Formula, Space group, Theory, Remark, Result
rhombohedral CdHg2Cu2Te5, No. 160, SOGGA11, -, unit cell volume (hexagonal axes) 967.9 Å³; number of formula units Z 3; volume per atom 32.26 Å³
CaAg2SiSe4, I222, MACE-MPA-0 (machine-learned potential), doubtful: it relaxed to a cell whose proportions differ from the given one's by over 8%, unit cell volume 391.6 Å³; number of formula units Z 2
NiCuAl2, P4/mmm, PBEsol, -, unit cell volume (4 atoms) 48.99 Å³
hexagonal MoSTe, No. 186, rev-vdW-DF2, -, unit cell volume (6 atoms) 129.5 Å³
PtBr2, C2/c, r²SCAN+rVV10, -, unit cell volume (Z = 4) 325.3 Å³
monoclinic Sb2PTe3, No. 8, rVV10, -, unit cell volume (Z = 8) 1519 Å³
orthorhombic In5AlAs4P2, No. 25, PBEsol, -, unit cell volume 315.1 Å³; number of atoms in the cell 12
tetragonal CsTiF4, No. 129, r²SCAN, -, unit cell volume 411.6 Å³; number of formula units Z 4
orthorhombic InBPAs, No. 25, PBEsol, -, unit cell volume 74.80 Å³; number of formula units Z 1; volume per atom 18.70 Å³
Ba2Bi3, Immm, r²SCAN+rVV10, -, unit cell volume 385.9 Å³; number of formula units Z 2
MgBi2Te4, R-3m, r²SCAN+rVV10+SOC, -, "unit cell volume (hexagonal axes, 21 atoms) 680.8 Å³"
tetragonal PbZnSe2, No. 123, r²SCAN, -, unit cell volume 98.21 Å³; number of formula units Z 1
KBiF4, P4/mmm, r²SCAN, -, unit cell volume (6 atoms) 98.16 Å³
cubic K6OTe2, No. 225, r²SCAN+rVV10, -, unit cell volume 1178 Å³; number of formula units Z 4
orthorhombic CsAlGeS4, No. 23, PBEsol, -, unit cell volume (14 atoms) 425.6 Å³; volume per atom 30.40 Å³
orthorhombic ScHfCu2Al4, No. 38, r²SCAN, -, unit cell volume (Z = 2) 256.8 Å³; volume per atom 16.05 Å³
UCuP2, P4/nmm, r²SCAN, -, unit cell volume (Z = 2) 136.8 Å³
InGaMgS4, R3m, SevenNet-l3i5 (machine-learned potential), -, unit cell volume (hexagonal axes) 464.4 Å³; number of atoms in the cell 21
Ca4N2ClI, R-3m, r²SCAN, -, unit cell volume (hexagonal axes) 500.0 Å³; number of formula units Z 3
YCuOSe, R-3m, r²SCAN+rVV10, -, "unit cell volume (hexagonal axes, 48 atoms) 794.4 Å³"
rhombohedral TbTlSe2, No. 166, PET-OMat-S (machine-learned potential), -, unit cell volume (hexagonal axes) 357.0 Å³; number of atoms in the cell 12
TiAsTe, Immm, r²SCAN+rVV10, -, unit cell volume 240.5 Å³; number of atoms in the cell 12
CaCuN, C2/c, r²SCAN, -, unit cell volume (36 atoms) 555.5 Å³
rhombohedral GaScO3, No. 161, r²SCAN, -, unit cell volume (hexagonal axes) 318.0 Å³; number of atoms in the cell 30; volume per atom 10.60 Å³
monoclinic RbGaPo2, No. 15, r²SCAN, -, unit cell volume (64 atoms) 2623 Å³
monoclinic MgCu2SnSe3Te, No. 8, PET-OMat-S (machine-learned potential), -, unit cell volume 417.2 Å³; number of formula units Z 2
NdS, Fm-3m, PBE, -, unit cell volume 193.4 Å³; number of atoms in the cell 8; volume per atom 24.18 Å³
orthorhombic ScMoN3, No. 40, r²SCAN, -, unit cell volume (20 atoms) 261.7 Å³
tetragonal LaNiAl6, No. 123, r²SCAN, -, unit cell volume 148.6 Å³; number of formula units Z 1; volume per atom 18.58 Å³
tetragonal Mn5SeTe4, No. 119, HSE06, not the ground state, unit cell volume 632.5 Å³; number of formula units Z 2
ScBSe3, I-4m2, LDA, -, unit cell volume 194.4 Å³; number of formula units Z 2
orthorhombic Pd3Ag2Sn, No. 65, PET-OMat-S (machine-learned potential), -, unit cell volume 203.5 Å³; number of atoms in the cell 12